Calculated properties

With r²SCAN+rVV10, we obtain for Ba2CuTeO6 (space group I4/mmm) (remark: other calculations of this phase find no net moment) a net moment of 1.0 μB/formula unit.
Calculations on TiPN3 (space group Pc) with DFT-r2SCAN yield a net moment of 0.00 μB/formula unit.
Calculations on Ni2BaTeO6 (space group P312) with r²SCAN+U yield a net moment of 4.0 μB/formula unit.
With r²SCAN+rVV10, we obtain for Mn2KPS (space group Cmcm) a net moment of 0.00 μB/formula unit.